Computed values

We ran r2SCAN+rVV10 with HSE06 band edges on a ThSiO4(100)/cubic ZrO2(111) heterostructure and found that its VBO (ThSiO4 − ZrO2) is -0.18 eV and its CBO (ThSiO4 − ZrO2) is 1.63 eV.
When the hafnium indium sulfide Hf2InS (R3m) is calculated with PET-MAD-S 1.6 (machine-learned potential), the compression modulus is 122 GPa.